Formula & Space group & Theory & Electrons per atom (filled shells, Cu 3d) & Band centre from the Fermi level (filled shells, Cu 3d) [eV] & Electrons per atom (filled shells, Cr 3d) & Band centre from the Fermi level (filled shells, Cr 3d) [eV] & Electrons per atom (filled shells, Se 4p) & Band centre from the Fermi level (filled shells, Se 4p) [eV] \\
\hline
Cu$_3$Cr$_9$Se$_{16}$ & R3m & r2SCAN meta-GGA & 9.7 & -2.12 & 4.7 & -2.16 & 4.6 & -3.11 \\